Within PBEsol, ordered CaPd2Si0.5Ge0.5As (Amm2, #38) is found to have a longitudinal sound velocity v_l (polycrystalline) of 4.568 km/s, a speed of sound (shear waves, polycrystal) of 2.109 km/s and a Θ_D (elastic) of 269.7 K.

Within GFN1-xTB (tight binding), ordered Sn0.375Ge0.25Si0.375 (Cm, #8) is found to have a longitudinal sound velocity v_l (polycrystalline) of 4.436 km/s, a speed of sound (shear waves, polycrystal) of 2.105 km/s and a Θ_D (elastic) of 236.9 K.

Within SevenNet-0 (machine-learned potential), BaCoIn3 (Pm-3m, #221) is found to have a longitudinal sound velocity v_l (polycrystalline) of 3.429 km/s, a speed of sound (shear waves, polycrystal) of 1.558 km/s and a Θ_D (elastic) of 175.5 K.